Simulation summary

With MACE-MPA-0 (machine-learned potential), we obtain for CoPd2Pt (Cm) a volume of the conventional unit cell (Z = 2) of 116.5 Å³.
With r2SCAN, we obtain for Mg1 O3 V1 (Pm-3m) a volume of the conventional unit cell of 51.79 Å³ and a number of atoms in the cell of 5.
With r2SCAN, we obtain for W2Zr3C5 (R-3m) a volume of the conventional unit cell (hexagonal axes, 30 atoms) of 356.9 Å³.
Calculations on PrGaSi (P-6m2) with r2SCAN yield a volume of the conventional unit cell of 64.71 Å³ and a number of atoms in the cell of 3.
With r2SCAN+rVV10, we obtain for Ag1 Cs2 S4 V1 (Fddd) a volume of the conventional unit cell (Z = 8) of 1940 Å³ and a volume per atom of 30.31 Å³.
Calculations on K2 O7 Sb2 Sr1 (I4/mmm) with MS2 yield a volume of the conventional unit cell of 343.7 Å³ and a number of atoms in the cell of 24.
Calculations on Fe3 Pd1 Pt6 (P21/m) with r2SCAN yield a volume of the conventional unit cell of 289.6 Å³ and a number of formula units Z of 2.
Calculations on Sr2BN2Cl (Pnma) with r2SCAN yield a volume of the conventional unit cell of 478.8 Å³, a number of atoms in the cell of 24 and a volume per atom of 19.95 Å³.
Calculations on ScCoAl (Amm2) with PBE yield a volume of the conventional unit cell of 372.0 Å³ and a number of formula units Z of 8.
With r2SCAN, we obtain for ZrRu2N3 (P4/mmm) a volume of the conventional unit cell (12 atoms) of 128.0 Å³ and a volume per atom of 10.66 Å³.
With HSE06+D3, we obtain for C13H6Cl2N3O2 (P21/c) a volume of the conventional unit cell (104 atoms) of 1268 Å³.
With HSE06, we obtain for Ba1 Ga2 Se4 (Cccm) a volume of the conventional unit cell (Z = 4) of 827.8 Å³.
With HSE06+D3, we obtain for C9H4ClN3S2 (P21/c) a volume of the conventional unit cell of 1007 Å³ and a number of formula units Z of 4.
Calculations on WC-type niobium mononitride (P-6m2) with optB86b-vdW yield a volume of the conventional unit cell of 22.01 Å³ and a number of formula units Z of 1.
Calculations on Mo8CP3 (P422) with r2SCAN+rVV10 yield a volume of the conventional unit cell (12 atoms) of 161.3 Å³ and a volume per atom of 13.44 Å³.
Calculations on Nb2 O6 Y1 (C2/m) with SevenNet-0 (machine-learned potential) yield a volume of the conventional unit cell (18 atoms) of 252.1 Å³.